According to PET-OMat-S (machine-learned potential), the nickel copper germanide Ni<sub>5</sub>CuGe<sub>2</sub> [R-3m] has a conventional cell volume (hexagonal axes) of 277.5 Å³, a number of formula units Z of 3 and a volume per atom of 11.56 Å³.
According to HSE, TiTaSi [P4/nmm] has a unit cell volume of 98.44 Å³ and a number of formula units Z of 2.
According to PBEsol+D3(BJ), B3 beryllium selenide has a unit cell volume of 130.7 Å³ and a number of formula units Z of 4.
According to r2SCAN+rVV10, the lanthanum tungsten oxide LaWO<sub>5</sub> [P-1] has a cell volume V (Z = 4) of 353.9 Å³ and a volume per atom of 12.64 Å³.
At the r²SCAN level, Fr<sub>2</sub>CO<sub>3</sub>·3H<sub>2</sub>O [P2/c] shows a unit-cell volume of 407.7 Å³ and a number of atoms in the cell of 30.
According to r2SCAN+rVV10, the manganese copper zinc phosphide MnCuZnP<sub>2</sub> [P1] has a volume of the unit cell of 1148 Å³, a number of atoms in the cell of 80 and a volume per atom of 14.35 Å³.
According to r²SCAN, K2HgSn [Cmcm] has a unit cell volume of 601.9 Å³, a number of formula units Z of 4 and a volume per atom of 37.62 Å³.
According to GGA-PBEsol, rock-salt nickelous oxide has a unit cell volume (Z = 4) of 69.92 Å³.
According to r2SCAN+U, lithium iron dioxide [P-42<sub>1</sub>m] has a volume of the unit cell of 71.76 Å³, a number of formula units Z of 2 and a volume per atom of 8.970 Å³.
According to r²SCAN, BeHg<sub>2</sub>S<sub>2</sub>Se [P3m1] has a volume of the unit cell (Z = 1) of 137.7 Å³.
According to GGA-PBEsol, zinc-blende CdTe [F-43m] has a cell volume (Z = 4) of 273.8 Å³.
According to r²SCAN, La2Zn3Ga5 [Ibam] has a volume of the conventional unit cell of 784.8 Å³ and a number of atoms in the cell of 40.
At the r2SCAN+rVV10 level, the indium aluminum arsenide InAl<sub>2</sub>As<sub>3</sub> [I-42d] shows a unit cell volume (48 atoms) of 1168 Å³.
According to LDA, the silver gold indium sulfide AgAuIn<sub>2</sub>S<sub>4</sub> [I-4] has a unit cell volume (Z = 2) of 373.2 Å³ and a volume per atom of 23.32 Å³.
At the GGA-PBEsol level, Y3InO6 [R3] shows a unit-cell volume (hexagonal axes, 30 atoms) of 417.4 Å³ and a volume per atom of 13.91 Å³.
According to r²SCAN, the strontium calcium gold antimonide SrCa<sub>3</sub>Au<sub>4</sub>Sb<sub>4</sub> [Fmm2] has a unit cell volume of 1292 Å³, a number of formula units Z of 4 and a volume per atom of 26.91 Å³.